Simulation summary

Within r2SCAN meta-GGA, O5SrTe2 [P21/c, #14] is found to have an energy above the convex hull of 0.0 meV per atom, a cohesive energy of the solid of 4.31 eV atom⁻¹, a ρ of 4.66 g/cc and a spin-orbit-corrected formation energy per atom of -1.734 eV atom⁻¹.
Fr2O [R-3m, #166] was studied in r²SCAN+rVV10, where its energy above the convex hull equals 0.0 meV per atom, its ρ equals 7.40 g/cc and its spin-orbit-corrected formation energy per atom equals -1.169 eV atom⁻¹.
Within r2SCAN meta-GGA, Ba2InNbO6 [P4/mmm, #123] is found to have an energy above the convex hull of 64 meV per atom, a cohesive energy of the solid of 5.84 eV atom⁻¹ and a ρ of 6.64 g/cc.
Within r²SCAN+rVV10, PdPmSb [F-43m, #216] (remark: 4f levels left out) is found to have an energy above the convex hull of 0.0 meV per atom, a ρ of 8.41 g/cc and a spin-orbit-corrected formation energy per atom of -1.233 eV atom⁻¹.
Rb2Rh3S4 [Fmmm, #69] was studied in r2SCAN meta-GGA, where its energy above the convex hull equals 0.0 meV per atom, its cohesive energy of the solid equals 4.13 eV atom⁻¹ and its ρ equals 4.66 g/cc.
Cl2O11Pu2Te4 [P-1, #2] was studied in r2SCAN meta-GGA, where its energy above the convex hull equals 0.0 meV per atom, its cohesive energy of the solid equals 4.43 eV atom⁻¹, its ρ equals 5.84 g/cc and its spin-orbit-corrected formation energy per atom equals -1.830 eV atom⁻¹.
Within r2SCAN meta-GGA, F6K3Pu [P21/c, #14] is found to have an energy above the convex hull of 37 meV per atom, a cohesive energy of the solid of 4.52 eV atom⁻¹, a ρ of 4.06 g/cc and a spin-orbit-corrected formation energy per atom of -3.403 eV atom⁻¹.
LaMnO6SrW [I-4, #82] was studied in r²SCAN+U, where its energy above the convex hull equals 47 meV per atom and its ρ equals 7.09 g/cc.
Within r2SCAN meta-GGA, CdGaO5Ta [C2/c, #15] is found to have an energy above the convex hull of 49 meV per atom, a cohesive energy of the solid of 5.58 eV atom⁻¹, a ρ of 7.28 g/cc and a spin-orbit-corrected formation energy per atom of -2.320 eV atom⁻¹.
La(IO3)3 [Cc] was studied in r2SCAN meta-GGA, where its energy above the convex hull equals 0.0 meV per atom, its cohesive energy of the solid equals 3.62 eV atom⁻¹, its ρ equals 5.42 g/cc and its spin-orbit-corrected formation energy per atom equals -1.051 eV atom⁻¹. When La(IO3)3 (phase not stated) is measured, the formation enthalpy is -334 kcal/mol (298 K).
Within r²SCAN+rVV10, BaSb2S4 [Cmcm] is found to have an energy above the convex hull of 102 meV per atom, a cohesive energy of the solid of 3.79 eV atom⁻¹, a ρ of 4.70 g/cc and a spin-orbit-corrected formation energy per atom of -0.905 eV atom⁻¹.
Within r2SCAN meta-GGA, Cr3O12Y2 [Pba2, #32] is found to have an energy above the convex hull of 0.0 meV per atom, a cohesive energy of the solid of 5.60 eV atom⁻¹ and a ρ of 3.39 g/cc.
Within r2SCAN meta-GGA, ClO10P3Sr3 [Pnma, #62] is found to have an energy above the convex hull of 1 meV per atom, a cohesive energy of the solid of 5.59 eV atom⁻¹ and a ρ of 3.66 g/cc.
Within r²SCAN+rVV10, C12H14I2N2Zn [C2/c, #15] is found to have an energy above the convex hull of 130 meV per atom, a cohesive energy of the solid of 4.64 eV atom⁻¹, a ρ of 2.32 g/cc and a spin-orbit-corrected formation energy per atom of -0.146 eV atom⁻¹.
Within r²SCAN+U, CsCu2F4 [C2/c] is found to have an energy above the convex hull of 108 meV per atom and a ρ of 4.73 g/cc.
hexagonal F6MnRb2 was studied in r²SCAN+U, where its energy above the convex hull equals 0.0 meV per atom and its ρ equals 3.89 g/cc. In the lab, it shows a density of 3.98 g/cm³ (hexagonal, K2MnF6 type, X-ray density).
Cu3S2Te2V [Cmm2, #35] was studied in r2SCAN meta-GGA, where its energy above the convex hull equals 5 meV per atom, its cohesive energy of the solid equals 3.86 eV atom⁻¹, its ρ equals 5.18 g/cc and its spin-orbit-corrected formation energy per atom equals -0.504 eV atom⁻¹.
BaCrSn2Cl8 [P-1] was studied in r²SCAN+U+rVV10, where its energy above the convex hull equals 84 meV per atom, its ρ equals 3.36 g/cc and its spin-orbit-corrected formation energy per atom equals -1.558 eV atom⁻¹.
Within r²SCAN+rVV10, BiCa3P [C2/c, #15] is found to have an energy above the convex hull of 23 meV per atom, a cohesive energy of the solid of 3.75 eV atom⁻¹, a ρ of 3.83 g/cc and a spin-orbit-corrected formation energy per atom of -1.187 eV atom⁻¹.
Within r2SCAN meta-GGA, ferroelectric perovskite CdO3Ti [Pna21, #33] is found to have an energy above the convex hull of 26 meV per atom, a cohesive energy of the solid of 5.38 eV atom⁻¹ and a ρ of 6.27 g/cc. In experiments on CdO3Ti (orthorhombic, Pnma), the density is 6.5 g/cm³ (298 K).
Within r²SCAN+rVV10, C25H32N2O7 [P1] is found to have an energy above the convex hull of 208 meV per atom, a cohesive energy of the solid of 4.74 eV atom⁻¹ and a ρ of 1.36 g/cc.
Fr2O3Th [C2/m, #12] was studied in r2SCAN meta-GGA, where its energy above the convex hull equals 34 meV per atom, its ρ equals 8.59 g/cc and its spin-orbit-corrected formation energy per atom equals -2.609 eV atom⁻¹.
Ag2Br8KNb [P-1, #2] was studied in r²SCAN+rVV10, where its energy above the convex hull equals 61 meV per atom, its cohesive energy of the solid equals 3.08 eV atom⁻¹ and its ρ equals 4.50 g/cc.
Within r²SCAN+rVV10, AgGaSnTe4 [I-4, #82] is found to have an energy above the convex hull of 11 meV per atom, a cohesive energy of the solid of 3.06 eV atom⁻¹, a ρ of 5.83 g/cc and a spin-orbit-corrected formation energy per atom of -0.244 eV atom⁻¹.
Within r2SCAN meta-GGA, CdCoIO6 [P312] is found to have an energy above the convex hull of 0.0 meV per atom, a cohesive energy of the solid of 3.56 eV atom⁻¹, a ρ of 6.23 g/cc and a spin-orbit-corrected formation energy per atom of -0.875 eV atom⁻¹.
HIO6Ra2 [Cm, #8] was studied in r2SCAN meta-GGA, where its energy above the convex hull equals 0.0 meV per atom, its cohesive energy of the solid equals 4.06 eV atom⁻¹, its ρ equals 7.09 g/cc and its spin-orbit-corrected formation energy per atom equals -1.691 eV atom⁻¹.
Br2I3Tl5 [C2/m, #12] was studied in r²SCAN+rVV10, where its energy above the convex hull equals 27 meV per atom, its cohesive energy of the solid equals 2.70 eV atom⁻¹, its ρ equals 6.60 g/cc and its spin-orbit-corrected formation energy per atom equals -0.705 eV atom⁻¹.
K3ZnCl5 [I4/mcm] was studied in r²SCAN+rVV10, where its energy above the convex hull equals 0.0 meV per atom, its cohesive energy of the solid equals 3.26 eV atom⁻¹ and its ρ equals 2.50 g/cc.
Na4Sc3Te8U [R-3m, #166] was studied in r²SCAN+rVV10, where its energy above the convex hull equals 14 meV per atom, its cohesive energy of the solid equals 4.03 eV atom⁻¹, its ρ equals 5.21 g/cc and its spin-orbit-corrected formation energy per atom equals -1.318 eV atom⁻¹.
Within r2SCAN meta-GGA, Sr3TeO6 [P-1] is found to have an energy above the convex hull of 0.0 meV per atom, a cohesive energy of the solid of 5.03 eV atom⁻¹, a ρ of 5.59 g/cc and a spin-orbit-corrected formation energy per atom of -2.551 eV atom⁻¹.
Within r2SCAN meta-GGA, wurtzite InN [P63mc, #186] is found to have an energy above the convex hull of 0.0 meV per atom, a cohesive energy of the solid of 3.69 eV atom⁻¹ and a ρ of 6.86 g/cc. Experimentally, it has a cohesive energy of 3.86 eV per atom (heats of formation) and a density of 6.81 g/cm³ (298 K).
CuF6Li2Ni [P21/c, #14] was studied in r²SCAN+U, where its energy above the convex hull equals 23 meV per atom and its ρ equals 4.14 g/cc.